First-principles data

When a random alloy of Ga0.875Mo0.125P [F-43m] is calculated with r2SCAN, the average Ga–P nearest-neighbor distance is 2.37 Å and the average Mo–P nearest-neighbor distance is 2.37 Å.

When a chemically disordered alloy of PdSe$_{1-x}$S$_x$ (x = 0.5) [#84] is calculated with r2SCAN, the average Pd–Se nearest-neighbor distance is 2.45 Å and the average Pd–S nearest-neighbor distance is 2.37 Å.

When a chemically disordered alloy of Hg$_x$V$_{1-x}$Se (x = 0.933) [#216] is calculated with r2SCAN+rVV10, the average Hg–Se nearest-neighbor distance is 2.67 Å and the average V–Se nearest-neighbor distance is 2.47 Å.

When a chemically disordered alloy of (Ga$_x$Al$_{1-x}$)$_2$O$_3$ (x = 0.25) [#12] is calculated with r2SCAN, the average Ga–O nearest-neighbor distance is 1.93 Å and the average Al–O nearest-neighbor distance is 1.86 Å.

We ran r2SCAN on a chemically disordered alloy of (Ga$_x$Gd$_{1-x}$)$_2$O$_3$ (x = 0.9585) [#12] and found that its average Ga–O nearest-neighbor distance is 1.94 Å and its average Gd–O nearest-neighbor distance is 2.26 Å.